Calculated properties

According to r2SCAN with HSE06 band edges, an oxygen dopant on a phosphorus site in SrP2 in P2_1/c, #14 (site 4e at 0.29 0.63 0.93) (remark: further charges may be stable) has a transition level above valence band (+1/-1) of 0.66 eV and a transition level below conduction band (+1/-1) of 0.79 eV. According to DD-RSH-CAM, a phosphorus vacancy defect in CuPt-ordered InAs0.5P0.5 has a transition level above valence band (+1/0) of 0.71 eV, a transition level below conduction band (+1/0) of 0.16 eV, a transition level above valence band (0/-1) of 0.76 eV and a transition level below conduction band (0/-1) of 0.11 eV. At the r2SCAN+rVV10 with HSE06 band edges level, a gallium vacancy defect in Ga2TeS2 in Cc, #9 (site 4a at 0 0.07 0) (remark: further charges may be stable) shows a transition level above valence band (+1/0) of 0.58 eV, a transition level below conduction band (+1/0) of 1.94 eV, a transition level above valence band (0/-1) of 0.93 eV, a transition level below conduction band (0/-1) of 1.59 eV, a transition level above valence band (-1/-2) of 1.51 eV and a transition level below conduction band (-1/-2) of 1.02 eV. At the r2SCAN with HSE06 band edges level, a titanium vacancy defect in Sr2ZnTiS5 in Cmc2_1, #36 (remark: further charges may be stable; By its imaginary polar vibration the perfect crystal would distort at 0 K, and these numbers are for the undistorted form) shows a transition level above valence band (+2/0) of 0.55 eV, a transition level below conduction band (+2/0) of 0.73 eV, a transition level above valence band (0/-2) of 0.69 eV, a transition level below conduction band (0/-2) of 0.58 eV, a transition level above valence band (-2/-4) of 0.97 eV and a transition level below conduction band (-2/-4) of 0.31 eV. At the r2SCAN with HSE06 band edges level, a potassium dopant on a barium site in Ba2Y2O5 in C2/m, #12 shows a transition level above valence band (0/-1) of 0.90 eV and a transition level below conduction band (0/-1) of 3.45 eV. At the DFT-HSE06 level, a lithium dopant on a magnesium site in MgP2O6 (magnesium metaphosphate) in C2/c, #15 (site 4c at 0.25 0.25 0) (remark: further charges may be stable) shows a transition level above valence band (0/-1) of 0.88 eV and a transition level below conduction band (0/-1) of 6.86 eV. At the DFT-HSE06 level, Ba on Sr's site in amorphous SrTiO3 (mean over sites) (remark: this method failed its lab check; a learned potential made the glass) shows a transition level above valence band (+1/0) of 0.75 eV and a transition level below conduction band (+1/0) of 4.06 eV. According to r2SCAN+rVV10 with HSE06 band edges, a copper interstitial defect in CsOH·3H2O in P2_1/c, #14 (remark: further charges may be stable) has a transition level above valence band (+2/+1) of 2.76 eV, a transition level below conduction band (+2/+1) of 3.75 eV, a transition level above valence band (+1/-1) of 5.19 eV and a transition level below conduction band (+1/-1) of 1.32 eV.